Simulation summary

## GeV2O4F2 (Pnma)
DFT-HSE06 results
calculated least direct gap: 3.14 eV

## CdSe3Zn2 (Cc)
r²SCAN + spin-orbit coupling results
undoped Seebeck coefficient with scattering by density of states (900 K): -795 μV/K

## SrPd2As2P2 (Immm)
DFT-r2SCAN results
bulk modulus: 86 GPa

## Nb9O25W (P4/n)
DFT-HSE06 results
sizes of the largest moments within atomic spheres (Nb): 0.17 μB